* RuNi3Cu2 (space group P3m1): PBEsol+DMFT electronic specific heat coefficient 37.650 mJ/(mol K²)
* BaCaEuSb2 (space group Cmc21): r2SCAN+rVV10 energy above the convex hull 15 meV per atom, cohesion energy 3.75 eV per atom, DOS at EF 0.05 per eV per atom, γ_band 0.55 mJ/(mol K²), ρ_calc 5.15 g/cm³, formation energy E_f calculated with spin–orbit coupling (SOC) -1.265 eV per atom
* ZrPd2Si2 (space group I4/mmm): r2SCAN energy above the convex hull 15 meV per atom, cohesion energy 5.46 eV per atom, DOS at EF 0.46 per eV per atom, γ_band 5.40 mJ/(mol K²), ρ_calc 7.57 g/cm³
* MoVTe4 (space group P-6m2): PBEsol+DMFT electronic specific heat coefficient 21.246 mJ/(mol K²)
* Co6BGe2 (space group P-62m): PBEsol+DMFT electronic specific heat coefficient 67.653 mJ/(mol K²)
* Mg6Sn2N (space group Fm-3m): r2SCAN energy above the convex hull 53 meV per atom, cohesion energy 2.77 eV per atom, DOS at EF 0.36 per eV per atom, γ_band 7.56 mJ/(mol K²), ρ_calc 3.85 g/cm³, formation energy E_f calculated with spin–orbit coupling (SOC) -0.378 eV per atom
* Ag5SbO4 (space group C2/m): r2SCAN energy above the convex hull 77 meV per atom, cohesion energy 3.38 eV per atom, DOS at EF 0.12 per eV per atom, γ_band 2.9 mJ/(mol K²), ρ_calc 8.49 g/cm³, formation energy E_f calculated with spin–orbit coupling (SOC) -0.544 eV per atom
* hexagonal close-packed nickel (Ni), +3% [0001] uniaxial strain, lateral dimensions fixed: PBEsol+DMFT electronic specific heat coefficient 28.80 mJ/(mol K²); vs measured: unstrained Ni (fcc, Fm-3m): Sommerfeld coefficient = 7.1 mJ/(mol K²)
* ZrVSn (space group I4/mmm): PBEsol+DMFT electronic specific heat coefficient 6.471 mJ/(mol K²)
* SmAg2Si2 (space group I4/mmm): r2SCAN energy above the convex hull 0.0 meV per atom, DOS at EF 0.20 per eV per atom, γ_band 2.35 mJ/(mol K²), ρ_calc 7.48 g/cm³
* Sr2Pt4Zn3Sb (space group P-4m2): r2SCAN energy above the convex hull 99 meV per atom, cohesion energy 4.09 eV per atom, DOS at EF 0.32 per eV per atom, γ_band 7.6 mJ/(mol K²), ρ_calc 10.41 g/cm³, formation energy E_f calculated with spin–orbit coupling (SOC) -0.732 eV per atom
* fluorite-type nickel disilicide (NiSi2): r2SCAN linear CTE α_avg (300 K) 9.894 10⁻⁶/K, thermodynamic Grüneisen parameter γth at 300 K 1.732, constant-pressure heat capacity (Cp) at 300 K 65.28 J/(mol K), 298.15 K entropy 62.67 J/(mol K); vs measured: linear thermal expansion coefficient = 12.06 10⁻⁶/K, standard entropy = 65.3 J/(mol K) (298 K)